| compound | symmetry | method | result |
|---|---|---|---|
| Sn₂MnSr₂O₈ | No. 12 | r2SCAN+U | mean Bader effective charge QB of Sr 1.65 e; mean Bader effective charge QB of Mn 2.02 e; mean Bader effective charge QB of Sn 2.50 e; mean Bader effective charge QB of O -1.29 e |
| Tl₂NaSbBr₆ | No. 14 | r2SCAN+rVV10 | mean Bader effective charge QB of Na 0.87 e; mean Bader effective charge QB of Tl 0.71 e; mean Bader effective charge QB of Sb 1.45 e; mean Bader effective charge QB of Br -0.62 e |
| C₁₃H₁₁ClO₃ | No. 4 | r2SCAN+rVV10 | mean Bader effective charge QB of C 0.22 e; mean Bader effective charge QB of H 0.07 e; mean Bader effective charge QB of O -1.12 e; mean Bader effective charge QB of Cl -0.25 e |
| Zn₃Au₄Cu | No. 139 | DFT-r2SCAN | mean Bader effective charge QB of Cu 0.34 e; mean Bader effective charge QB of Au -0.56 e; mean Bader effective charge QB of Zn 0.64 e |
| HoAuSn | F-43m | DFT-r2SCAN | mean Bader effective charge QB of Ho 1.68 e; mean Bader effective charge QB of Au -1.53 e; mean Bader effective charge QB of Sn -0.15 e |
| Be3Mn4Si3O12S | P-43n | r2SCAN+U | mean Bader effective charge QB of Be 1.77 e; mean Bader effective charge QB of Mn 1.48 e; mean Bader effective charge QB of Si 3.32 e; mean Bader effective charge QB of O -1.66 e; mean Bader effective charge QB of S -1.30 e |
| Ti₄CaO₈ | No. 12 | r2SCAN+U | mean Bader effective charge QB of Ca 1.64 e; mean Bader effective charge QB of Ti 2.19 e; mean Bader effective charge QB of O -1.30 e |
| PdHfSi | No. 11 | DFT-r2SCAN | mean Bader effective charge QB of Hf 1.66 e; mean Bader effective charge QB of Pd -0.97 e; mean Bader effective charge QB of Si -0.68 e |
| C₂₆H₃₆Cd₂N₂Se₆ | No. 2 | r2SCAN+rVV10 | mean Bader effective charge QB of N -1.05 e; mean Bader effective charge QB of H 0.07 e; mean Bader effective charge QB of Cd 0.74 e; mean Bader effective charge QB of C 0.00 e; mean Bader effective charge QB of Se -0.31 e |
| Ga₄Pt₁₃Y₆ | No. 229 | DFT-r2SCAN | mean Bader effective charge QB of Y 1.83 e; mean Bader effective charge QB of Pt -1.03 e; mean Bader effective charge QB of Ga 0.61 e |
| Na₅IO₄Cl₂ | No. 38 | DFT-r2SCAN | mean Bader effective charge QB of Na 0.88 e; mean Bader effective charge QB of I 2.54 e; mean Bader effective charge QB of Cl -0.88 e; mean Bader effective charge QB of O -1.29 e |
| MnLiFr₂H₆ | No. 164 | DFT-r2SCAN | mean Bader effective charge QB of Fr 0.81 e; mean Bader effective charge QB of Li 0.87 e; mean Bader effective charge QB of Mn 0.92 e; mean Bader effective charge QB of H -0.57 e |
| Sn₃InSc₂ | No. 141 | DFT-r2SCAN | mean Bader effective charge QB of Sc 1.42 e; mean Bader effective charge QB of In -0.18 e; mean Bader effective charge QB of Sn -0.88 e |
| ZrBiSi₂O₈ | No. 119 | DFT-r2SCAN | mean Bader effective charge QB of Bi 2.39 e; mean Bader effective charge QB of Zr 2.77 e; mean Bader effective charge QB of Si 3.31 e; mean Bader effective charge QB of O -1.47 e |
| CoMoTa₂ | No. 225 | DFT-r2SCAN | mean Bader effective charge QB of Ta 0.79 e; mean Bader effective charge QB of Mo -0.86 e; mean Bader effective charge QB of Co -0.72 e |
| Co₄HoB | No. 191 | DFT-r2SCAN | mean Bader effective charge QB of Ho 1.57 e; mean Bader effective charge QB of Co -0.27 e; mean Bader effective charge QB of B -0.50 e |
| MgCuLaS₃ | No. 11 | DFT-r2SCAN | mean Bader effective charge QB of La 1.89 e; mean Bader effective charge QB of Cu 0.40 e; mean Bader effective charge QB of Mg 1.71 e; mean Bader effective charge QB of S -1.34 e |
| PaLiAsO | No. 129 | DFT-r2SCAN | mean Bader effective charge QB of Li 0.85 e; mean Bader effective charge QB of Pa 2.30 e; mean Bader effective charge QB of As -1.83 e; mean Bader effective charge QB of O -1.32 e |
| r-Al₂Ti | - | DFT-r2SCAN | mean Bader effective charge QB of Ti 0.87 e; mean Bader effective charge QB of Al -0.44 e |
| Ag₃P₂O₇ | No. 74 | DFT-r2SCAN | mean Bader effective charge QB of Ag 0.85 e; mean Bader effective charge QB of P 3.85 e; mean Bader effective charge QB of O -1.47 e |
| CsSrCuI4 | P21/m | r2SCAN+rVV10 | mean Bader effective charge QB of Cs 0.83 e; mean Bader effective charge QB of Sr 1.56 e; mean Bader effective charge QB of Cu 0.34 e; mean Bader effective charge QB of I -0.68 e |
| half-Heusler MnCoTe | - | DFT-r2SCAN | mean Bader effective charge QB of Co -0.39 e; mean Bader effective charge QB of Mn 0.76 e; mean Bader effective charge QB of Te -0.37 e |
| La2Pd3CuSi4 | P-4m2 | DFT-r2SCAN | mean Bader effective charge QB of La 1.58 e; mean Bader effective charge QB of Pd -1.09 e; mean Bader effective charge QB of Cu -0.23 e; mean Bader effective charge QB of Si 0.09 e |
| Al₃Pt₂PdZr₃ | No. 189 | DFT-r2SCAN | mean Bader effective charge QB of Zr 1.71 e; mean Bader effective charge QB of Pd -3.16 e; mean Bader effective charge QB of Pt -3.01 e; mean Bader effective charge QB of Al 1.35 e |